DFT results

crystal & space group & functional & result & expt. \\
\hline
SrPd$_2$Bi$_2$ & C2/m & r2SCAN+rVV10 & energy above hull 26 meV/atom; cohesive energy 3.80 eV/atom; states at Fermi level 0.40 per eV per atom; unenhanced Sommerfeld coefficient 4.70 mJ/(mol K²); density 9.31 g/cm³; formation energy with spin-orbit coupling -0.571 eV/atom & - \\
Y$_2$Rh$_3$Au & R-3m & r²SCAN & energy above hull 84 meV/atom; cohesive energy 5.39 eV/atom; states at Fermi level 0.76 per eV per atom; unenhanced Sommerfeld coefficient 10.74 mJ/(mol K²); density 10.36 g/cm³; formation energy with spin-orbit coupling -0.744 eV/atom & - \\
LaRhPtAl5 & Imm2 & r²SCAN & energy above hull 23 meV/atom; cohesive energy 5.03 eV/atom; states at Fermi level 0.32 per eV per atom; unenhanced Sommerfeld coefficient 5.92 mJ/(mol K²); density 6.41 g/cm³; formation energy with spin-orbit coupling -0.903 eV/atom & - \\
Pt$_2$Ag$_{13}$ & P-1 & r²SCAN & energy above hull 10 meV/atom; cohesive energy 3.26 eV/atom; states at Fermi level 0.25 per eV per atom; unenhanced Sommerfeld coefficient 8.8 mJ/(mol K²); density 11.73 g/cm³; formation energy with spin-orbit coupling -0.009 eV/atom & - \\
BaRh$_2$In$_5$ & Immm & r²SCAN & energy above hull 23 meV/atom; cohesive energy 3.64 eV/atom; states at Fermi level 0.50 per eV per atom; unenhanced Sommerfeld coefficient 9.36 mJ/(mol K²); density 7.88 g/cm³ & - \\
Hf2Mn3Ru & P63/mmc & r²SCAN & energy above hull 72 meV/atom; cohesive energy 5.10 eV/atom; states at Fermi level 0.84 per eV per atom; unenhanced Sommerfeld coefficient 11.94 mJ/(mol K²); density 11.03 g/cm³; formation energy with spin-orbit coupling -0.317 eV/atom & - \\
Ca$_4$Mg$_3$In$_2$ & P-3m1 & r²SCAN & energy above hull 51 meV/atom; cohesive energy 2.32 eV/atom; states at Fermi level 0.62 per eV per atom; unenhanced Sommerfeld coefficient 13.14 mJ/(mol K²); density 2.92 g/cm³ & - \\
Ag$_6$Au$_5$Sn & Immm & r²SCAN & energy above hull 26 meV/atom; cohesive energy 3.19 eV/atom; states at Fermi level 0.26 per eV per atom; unenhanced Sommerfeld coefficient 7.4 mJ/(mol K²); density 13.57 g/cm³; formation energy with spin-orbit coupling -0.051 eV/atom & - \\
Hf$_2$CoNi & Fm-3m & r²SCAN & energy above hull 83 meV/atom; cohesive energy 5.90 eV/atom; states at Fermi level 0.70 per eV per atom; unenhanced Sommerfeld coefficient 6.60 mJ/(mol K²); density 12.44 g/cm³; formation energy with spin-orbit coupling -0.383 eV/atom & - \\
CoPt & Cm & r²SCAN & energy above hull 49 meV/atom; cohesive energy 5.29 eV/atom; states at Fermi level 0.71 per eV per atom; unenhanced Sommerfeld coefficient 3.34 mJ/(mol K²); density 15.83 g/cm³; formation energy with spin-orbit coupling -0.078 eV/atom & CoPt (P4/mmm): formation enthalpy = -26.8 kJ/mol, or -0.139 eV/atom (ordered); CoPt (phase not stated): density = 15.7 g/cm³ (X-ray density) \\
SrAg$_4$In$_6$ & P-6m2 & r²SCAN & energy above hull 25 meV/atom; cohesive energy 2.72 eV/atom; states at Fermi level 0.38 per eV per atom; unenhanced Sommerfeld coefficient 9.9 mJ/(mol K²); density 7.77 g/cm³ & - \\
TaW$_7$ & Im-3m & r²SCAN & energy above hull 2 meV/atom; cohesive energy 8.02 eV/atom; states at Fermi level 0.36 per eV per atom; unenhanced Sommerfeld coefficient 6.80 mJ/(mol K²); density 18.94 g/cm³; formation energy with spin-orbit coupling -0.057 eV/atom & - \\